DFT-r2SCAN gives PdRbFr2F6 in I4/mmm an energy above the convex hull of 0.0 meV atom⁻¹, a mass density of 6.00 g cm⁻³ and a formation energy per atom including spin-orbit coupling of -2.448 eV per atom.
r2SCAN+rVV10 predicts that P-3m1 MgCl2(0001) on R-3m Ba3Nb2O8(0001) has a work per unit area to separate the interface into two free surfaces of 0.240 J m-2, a shortest nearest-neighbor distance across the interface of 3.54 angstrom and an interface dipole of 0.188 eV.
DFT-r2SCAN predicts that a random alloy of V1.5Mo1.5Si in Pm-3n has a ΔE_f of -0.49 eV per atom.
r2SCAN+rVV10 gives AgBa2P2 in C2/m an energy above the convex hull of 50 meV atom⁻¹, a cohesive energy of 3.93 eV per atom and a mass density of 5.36 g cm⁻³.
r2SCAN+rVV10 predicts that PtBaTe in P6_3/mmc (at a temperature of 300 K) (remark: metallic, and in good metals electrons carry most of the heat; the lattice part leaves out scattering by electrons, so may be too high) has a lattice contribution to the thermal conductivity of 2.2 W/m·K, an isotope-pure lattice thermal conductivity (LTC) of 2.2 W/m·K, a polycrystalline lattice thermal conductivity (100 nm grain size) of 1.5 W/m·K, a lattice thermal diffusivity of 1.5 mm²/s, a volumetric specific heat at constant volume of 1.42 MJ/(m³ K) and an anharmonic phonon linewidth as a percentage of phonon frequency (weighted by heat capacity) of 2.6.
r2SCAN + spin-orbit coupling predicts that Fe3Si in Pm-3m has an orbital magnetic moment of iron with spins along the a axis of 0.043 μ_B and an orbital magnetic moment of silicon with spins along the a axis of 0.002 μ_B.
vdW-DF3-opt1 gives Hf at the Ta position (HfTa) in Al4Co2TaTi in P4mm (1 in every 4 substituted) a DOS near E_F (about ±0.4 eV) of 0.737 states/eV per atom.
HSE06+D3 predicts that PtN2O2 in R-3m (+4.5% biaxial strain in the (0001) plane) has a computed electronic band gap of 2.70 eV.
PBE0 predicts that a Mg–vacancy defect pair (MgSc–VSc) in bixbyite Sc2O3 (remark: Mg_Sc–v_Sc(+1) can rearrange into a lower defect; the host may rearrange around Mg_Sc–v_Sc(+1)) has an ε(0/+1) − E_v of 1.22 eV.
DFT-PBEsol predicts that SrCaFe2O4 in I4/mmm has an average volume per atom of 12.1 Å3/atom.
DFT-r2SCAN gives GaInTe(01-11) in P3m1 a surface formation energy of 0.24 J m-2.
r2SCAN + spin-orbit coupling predicts that SrS3 in Aea2 has a SOC-induced valence-band spin splitting of 0.00 meV and a magnitude of the conduction-band spin splitting of 0.00 meV.
DFT-r2SCAN predicts that HfGeSi in Cmcm has a Si 3p orbital occupancy per atom of 2.7 and a normalized first moment of the occupied Si 3p projected density of states about E_F of -4.17 eV.
DFT-HSE06 gives AgSr2O2Cl in R-3m a computed electronic band gap of 4.23 eV.
r2SCAN+U+rVV10 gives (NH4)2CrF5·6H2O in P-3c1 a m*_h,∥c of 5.4 m₀.
DFT-r2SCAN gives pyrite-type GeN2 in Pa-3 (at a temperature of 600 K) a lattice contribution to the thermal conductivity of 33 W/m·K, an isotope-pure lattice thermal conductivity (LTC) of 34 W/m·K, a polycrystalline lattice thermal conductivity (100 nm grain size) of 16 W/m·K, a lattice thermal diffusivity of 7.9 mm²/s, a volumetric specific heat at constant volume of 4.16 MJ/(m³ K) and an anharmonic phonon linewidth as a percentage of phonon frequency (weighted by heat capacity) of 1.3.
r2SCAN+rVV10 gives Sr2Ca2BiSbO in I4mm a bulk modulus of 49 GPa.
r2SCAN+rVV10 shifted to the HSE06 gap predicts that C9H10NO12Pr in P-1 has a refractive index nearly perpendicular to (100) at a wavelength of 589 nm of 1.62, a n (λ = 589 nm, E at 27° to b) of 1.81 and a n at 589 nm along the indicatrix axis 35° from the crystallographic c axis of 1.86.
DFT-r2SCAN gives Ni2Y2Sb in P4/mbm an imaginary part of the dielectric constant due to interband transitions at 0.5 eV of 66, an imaginary part of the dielectric constant due to interband transitions at 0.75 eV of 34, an imaginary part of the dielectric constant due to interband transitions at 1 eV of 24, an imaginary part of the dielectric constant due to interband transitions at 1.25 eV of 27, an imaginary part of the dielectric constant due to interband transitions at 1.5 eV of 31 and an imaginary part of the dielectric constant due to interband transitions at 2 eV of 21.
DFT-r2SCAN gives Sc2MgZn16 in R3m (remark: metallic, and in good metals electrons carry most of the heat) a Pugh's ratio B/G of 1.67, a longitudinal elastic wave velocity (v_l) of 5.02 km/s, a transverse wave speed c_T of 2.90 km/s, a mean acoustic wave velocity of 3.22 km/s, a Θ_D of 387 K and a minimum phonon thermal conductivity of 0.98 W/m·K.
DFT-r2SCAN gives 119Sn Mössbauer spectroscopy of Sn6AuCu in C2/m an average isomer shift relative to CaSnO3 or SnO2 of 2.36 mm/s.
DFT-r2SCAN gives AgZn3Ba4Ge4 in I-42m a lowest ω_opt(Γ) (< 0 if imaginary) of 41.53 cm⁻¹.
DFT-r2SCAN predicts that Ga2Pt3Y in P6/mmm has an average Bader volume per Y atom of 15.9 Å^3, an average Bader volume per Pt atom of 21.6 Å^3 and an average Bader volume per Ga atom of 12.3 Å^3.
DFT-r2SCAN gives Fe2CaSi2(1 0 4) in I4/mmm a surface formation energy of 1.41 J m-2.
r2SCAN+rVV10 predicts that AlHg2KS4 in I222 has a magnitude of the Al quadrupole coupling constant of 0.614 MHz, a position of the highest-frequency peak in the aluminum NQR spectrum of 0.183 MHz, a V_zz(S) of 13.1 ×10²¹ V/m², an EFG asymmetry parameter η at the S site of 0.75, a magnitude of the S quadrupole coupling constant of 22.0 MHz and a position of the highest-frequency peak in the sulfur NQR spectrum of 12.0 MHz.
r2SCAN+rVV10 gives Bi2Pd2Sr in P2_1/m a hyperbolic window width of 0.00 eV and an average interband ε₂ between 800 and 2500 nm of 34.
r2SCAN+U predicts that Mn6SrO11 in Cmc2_1 (at a temperature of 600 K) has a phonon frequency at 50% of cumulative κ_lat (grain size 100 nm) of 81 cm⁻¹ and a phonon frequency at 90% of cumulative κ_lat (grain size 100 nm) of 304 cm⁻¹.
r2SCAN+rVV10 gives InHg2CuSe4(1 0 0) in Cm (2 Hg termination above Se) an E_vac − E_F of 4.84 eV.
DFT-r2SCAN predicts that SrLaZnRuO6 in Pc has a Sr root mean square displacement (1D RMSD) at 298 K of 0.084 angstrom, a La root mean square displacement (1D RMSD) at 298 K of 0.081 angstrom, a Zn root mean square displacement (1D RMSD) at 298 K of 0.076 angstrom, a Ru root mean square displacement (1D RMSD) at 298 K of 0.060 angstrom and an O root mean square displacement (1D RMSD) at 298 K of 0.089 angstrom.
DFT-r2SCAN predicts that a (0 0 1) slab of moganite (SiO2) in C2/c (O termination above Si, from the bulk band edges) has an E_vac − E_VBM of 9.72 eV. Measurements on SiO2 (amorphous) find a surface ionisation energy of 9.4 eV.
DFT-r2SCAN predicts that AuSb2As in R-3m has a DOS(E_F) (with SOC) of 0.43 per eV per atom.
r2SCAN+rVV10 predicts that Cs2Hg2PdCl8 in C2/m has an average Bader volume per Cs atom of 35.5 Å^3, an average Bader volume per Hg atom of 22.8 Å^3, an average Bader volume per Pd atom of 19.4 Å^3 and an average Bader volume per Cl atom of 29.8 Å^3.